| compound | symmetry | theory | result |
|---|---|---|---|
| Ba-Sr compound BaSr4 | C2/m, monoclinic | r2SCAN meta-GGA | energy above hull 0.0 meV/atom; cohesive energy 1.86 eV/atom; states at Fermi level 0.57 per eV per atom; unenhanced Sommerfeld coefficient 6.65 mJ/(mol K²); density 2.78 g/cm³ |
| Sc-V-Fe compound ScVFe | Imma, orthorhombic | r2SCAN meta-GGA | energy above hull 39 meV/atom; cohesive energy 4.51 eV/atom; states at Fermi level 0.51 per eV per atom; unenhanced Sommerfeld coefficient 3.57 mJ/(mol K²); density 5.29 g/cm³ |
| Mn-Au compound MnAu3 | P63/mmc, hexagonal | r2SCAN meta-GGA | energy above hull 22 meV/atom; cohesive energy 3.59 eV/atom; states at Fermi level 0.36 per eV per atom; unenhanced Sommerfeld coefficient 3.40 mJ/(mol K²); density 15.74 g/cm³; formation energy with spin-orbit coupling -0.227 eV/atom |
| Sc-Pd-In compound Sc5PdIn4 | P4/mmm, tetragonal | r2SCAN meta-GGA | energy above hull 31 meV/atom; cohesive energy 4.00 eV/atom; states at Fermi level 0.58 per eV per atom; unenhanced Sommerfeld coefficient 13.7 mJ/(mol K²); density 6.11 g/cm³ |
| MnAsTe4 | P2/m | r2SCAN+rVV10 | energy above hull 62 meV/atom; cohesive energy 2.90 eV/atom; states at Fermi level 0.53 per eV per atom; unenhanced Sommerfeld coefficient 7.50 mJ/(mol K²); density 6.40 g/cm³; formation energy with spin-orbit coupling -0.152 eV/atom |
| CeOs2B2 (cerium osmium boride) | Fddd, orthorhombic | r2SCAN meta-GGA | energy above hull 0.0 meV/atom; cohesive energy 7.05 eV/atom; states at Fermi level 0.89 per eV per atom; unenhanced Sommerfeld coefficient 10.50 mJ/(mol K²); density 12.07 g/cm³; formation energy with spin-orbit coupling -0.527 eV/atom |
| TlCuSbS3 | Cmcm, orthorhombic | r2SCAN meta-GGA | energy above hull 85 meV/atom; cohesive energy 3.19 eV/atom; states at Fermi level 0.51 per eV per atom; unenhanced Sommerfeld coefficient 7.20 mJ/(mol K²); density 5.98 g/cm³; formation energy with spin-orbit coupling -0.263 eV/atom |
| Ti4ZnGe7 (titanium zinc germanide) | I-4m2, tetragonal | r2SCAN meta-GGA | energy above hull 31 meV/atom; cohesive energy 4.36 eV/atom; states at Fermi level 0.37 per eV per atom; unenhanced Sommerfeld coefficient 10.3 mJ/(mol K²); density 6.67 g/cm³ |
| Pt-Ag compound Pt2Ag3 | R-3m, rhombohedral | r2SCAN meta-GGA | energy above hull 1 meV/atom; cohesive energy 4.06 eV/atom; states at Fermi level 0.37 per eV per atom; unenhanced Sommerfeld coefficient 4.35 mJ/(mol K²); density 14.65 g/cm³; formation energy with spin-orbit coupling -0.055 eV/atom |
| YRh2P2 (yttrium rhodium phosphide) | P4/nmm, tetragonal | r2SCAN meta-GGA | energy above hull 65 meV/atom; cohesive energy 5.54 eV/atom; states at Fermi level 0.43 per eV per atom; unenhanced Sommerfeld coefficient 5.10 mJ/(mol K²); density 7.45 g/cm³ |
| Sc2Ir5Ge | Pbam | r2SCAN meta-GGA | energy above hull 0.0 meV/atom; cohesive energy 6.72 eV/atom; states at Fermi level 0.25 per eV per atom; unenhanced Sommerfeld coefficient 4.72 mJ/(mol K²); density 15.51 g/cm³; formation energy with spin-orbit coupling -0.749 eV/atom |
| AuInAl | P4/nmm | r2SCAN meta-GGA | energy above hull 22 meV/atom; cohesive energy 3.51 eV/atom; states at Fermi level 0.28 per eV per atom; unenhanced Sommerfeld coefficient 1.95 mJ/(mol K²); density 9.10 g/cm³; formation energy with spin-orbit coupling -0.409 eV/atom |